Simulation summary

At the DFT (PBEsol) level, Sc8Zr2ZnHg (I4/mmm) shows an enthalpy of formation of -0.13 eV atom⁻¹.
According to r²SCAN+SOC, electrons in TeSe2 (P21) (remark: The undoped crystal's own electrons and holes change the coefficient by 10 μV/K or more up to 10¹⁹ per cm³ at 900 K, and the second set's often at heavier doping and lower temperature too. Those values hang on the gap, and on giving electrons and holes the same relaxation time. r2SCAN usually makes a gap too narrow. HSE06 gives these bands a gap of 1.25 eV) has a S at carrier concentration 1e+18 cm⁻³ and T = 600 K of -634 uV/K, a S at carrier concentration 1e+19 cm⁻³ and T = 600 K of -438 uV/K, a S at carrier concentration 1e+20 cm⁻³ and T = 600 K of -251 uV/K and a S at carrier concentration 1e+21 cm⁻³ and T = 600 K of -92 uV/K.
At the DFT (r2SCAN) level, B1 Ga1 H3 K1 O10 P2 (C2/c) shows an energy above the convex hull of 0.0 meV/atom, an energy of cohesion of 5.00 eV atom⁻¹ and a ρ of 3.10 g cm⁻³.
At the DFT (r2SCAN) level, Al2 Ru3 Ta1 (P4/mmm) shows a calculated VBM–CBM gap of 0.00 eV.
At the DFT (r2SCAN) level, ScTi3Ni4 (R-3m) shows a Sc 3d electron count per atom (filled states) of 1.9, an E_F-referenced center of mass of the occupied Sc 3d partial DOS of -2.16 eV, a Ti 3d electron count per atom (filled states) of 2.9, an E_F-referenced center of mass of the occupied Ti 3d partial DOS of -2.39 eV, a Ni 3d electron count per atom (filled states) of 8.8 and an E_F-referenced center of mass of the occupied Ni 3d partial DOS of -2.61 eV.
At the DFT (r2SCAN) level, Er3 Nd1 S6 (P21/m) shows an effective mass of electrons of 0.70 m_0.
At the DFT (r2SCAN) level, Al2 Ca2 Ni15 (R-3m) shows a magnitude of the Al quadrupole coupling constant of 4.77 MHz and a highest zero-field quadrupole resonance frequency of the Al nuclei of 1.43 MHz.
At the r²SCAN+U level, K1 Mo2 O8 V1 (C2/c) shows a hole effective mass along c of 7.8 m_0 and a hole mass along the b-axis of 14 m_0.
According to hybrid DFT (HSE06), SrCaCuF6 (P-31c) has a calculated minimum direct band gap of 4.47 eV.
At the DFT (r2SCAN) level, La2 Mo1 O6 (P21/c) shows an elastic tensor component C46 of 4.4 GPa.
According to r²SCAN with spin-orbit coupling in second variation, half-Heusler TiFeSb has a r2SCAN orbital moment on the atom with the largest magnetic moment of 0.050 μB.
At the r²SCAN+rVV10 level, P63mc BeO(10-10) on C2/c Li3TaO4(010) shows a W_sep of 0.935 J m-2, a shortest film–substrate distance of 1.69 Å and an interface dipole barrier of 0.777 eV.
At the PET-OMat-S (machine-learned potential) level, Ag1 Co1 (P-3m1) shows a second-order elastic constant C44 of 23.79 GPa and a Hill-averaged Poisson ratio of 0.369.
According to hybrid DFT (HSE06), cubic CuI (110) with an InAs (110) overlayer (remark: not checked against measurements) has a VBM of InAs relative to CuI of 0.16 eV and a CBM of InAs relative to CuI of -2.10 eV.
According to r²SCAN+SOC, holes in Dion–Jacobson layered perovskite CsBa2Nb3O10 has a (S²σ/τ)_max at T = 300 K subject to abs(S) ≥ 100 μV/K of 8.0 ×10¹⁰ W/(m K² s).
According to r²SCAN+rVV10, the (101) surface of Ga2SiTe (I-42d) (ending in half a plane of Ga over Te) has a depth of empty surface states below the conduction band minimum of 0.24 eV and a directionally averaged tensile surface stress of 1.3 N/m.
According to r²SCAN+U, K2TlNi3F12 (R-3m) has an on-site magnetic moment m_Ni of 1.53 μB.
According to HSE06+SOC, holes in calcium indate (CaIn2O4) (Cmcm) has a highest power factor normalised by the relaxation time at 300 K of 24 ×10¹⁰ W/(m K² s), a highest power factor normalised by the relaxation time at 600 K of 43 ×10¹⁰ W/(m K² s) and a highest power factor normalised by the relaxation time at 900 K of 49 ×10¹⁰ W/(m K² s).
According to DFT (r2SCAN), monoclinic Cu2SiS3 has a softest optical mode frequency at q = 0 (negative if unstable) of 70.13 cm-1, a direction-averaged optical dielectric constant of 7.895 and a long-wavelength refractive index n_∞ averaged over polarisation directions of 2.810.
According to DFT (r2SCAN), P3 Pd4 Zr3 (Pnma) has an ε_1 at 633 nm of 9.3 and an imaginary relative permittivity (2nk) at 633 nm of 23.
According to DFT (LDA), ScPb (Cmcm) has a DOS within ~0.2 eV of E_F of 0.618 states/eV per atom and a Fermi velocity averaged over the Fermi surface of 4.159 10⁵ m/s.
According to DFT (r2SCAN), BaMg2InGe (I4mm) has a mean net atomic charge of Ba from Bader analysis of 1.22 e, a mean net atomic charge of Mg from Bader analysis of 1.39 e, a mean net atomic charge of In from Bader analysis of -1.82 e and a mean net atomic charge of Ge from Bader analysis of -2.18 e.
At the rev-vdW-DF2 level, O8 Rh1 S1 Se1 (Cm) shows a volume per atom of 13.7 Å³ per atom.
According to DFT (r2SCAN), Co1 Ga1 Ir1 Mg1 (F-43m) has a mean-field estimate of the ordering temperature of 624 K, a Weiss temperature of -490 K and a bandwidth of the spin-wave dispersion of 354 meV.